DFT results

## 2H-tantalum diselenide
HSE06 results
smallest principal electron effective mass: 1.3 mₑ
largest principal electron effective mass: 6.5 mₑ
conduction-band density-of-states effective mass: 5.1 mₑ
conduction band effective density of states N_c at 300 K: 2.9e+20 cm⁻³
effective mass of a hole (m*_h): 1.5 mₑ
smallest eigenvalue of the hole effective mass tensor: 1.2 mₑ